Simulation summary

crystal; symmetry; method; result
TaWZn4; F-43m; r²SCAN; "unit cell volume (Z = 4) 336.5 Å³; volume per atom 14.02 Å³"
monoclinic Ag5Ga3; C2/m, #12; GGA-PBEsol; "unit cell volume (Z = 2) 262.9 Å³; volume per atom 16.43 Å³"
tetragonal Eu2AlO3N; I4mm, #107; r²SCAN; unit cell volume (14 atoms) 167.3 Å³
Th2SnN2; I4/mmm; r²SCAN; "unit cell volume 235.3 Å³; number of formula units Z 2"
rhombohedral AgZrS2; R3m, #160; r²SCAN; "unit cell volume (hexagonal axes) 233.9 Å³; number of atoms in the cell 12"
hexagonal TmAl2Ge2; P63/mmc, #194; r²SCAN; "unit cell volume (Z = 2) 201.7 Å³; volume per atom 20.17 Å³"
MoSeTe; P63mc; PBE+D3(BJ); unit cell volume (Z = 2) 130.7 Å³
RhCu2Al3; P-3m1; LAK; "unit cell volume 80.42 Å³; number of atoms in the cell 6"
aluminate sodalite Ca4Al6O12Te; -; r²SCAN; "unit cell volume 767.7 Å³; number of formula units Z 2"
BaSr; Pm-3m; PET-MAD-S 1.6 (machine-learned potential); "unit cell volume 119.4 Å³; number of formula units Z 1"
orthorhombic NbVB4; Immm, #71; r²SCAN; unit cell volume (12 atoms) 103.3 Å³
TiAu5; P-62m; optB88-vdW; "unit cell volume 106.9 Å³; number of formula units Z 1"